First-principles data

Q: What does DFT-HSE06 give for nickel tantalate (NiTa$_2$O$_6$) (space group P4$_2$/mnm, #136)?
A: The unit cell volume is 203.6 Å³ and the number of formula units Z is 2.

Task: estimate the DFT-r2SCAN result for Mg$_6$As (space group C2/m, #12).
Answer: unit cell volume 3097 Å³ and number of formula units Z 20